{"formula": "CaGa4O7", "sg": "C2/c", "case": "B substituting for Ga (site 2 of 2), 1 in 16", "xc": "DFT-HSE06", "a [Å]": 13.09, "cell length b [Å]": 9.041, "unit-cell parameter c [Å]": 5.553, "average nearest-neighbor distance at the 4-coordinate dopant site [Å]": 1.511, "relative change in volume per atom [%]": -2.855}
{"formula": "InGa4As2P3", "sg": "R3m", "xc": "DFT-r2SCAN", "remark": "without LO-TO splitting", "highest optical phonon frequency at Γ [cm⁻¹]": 378}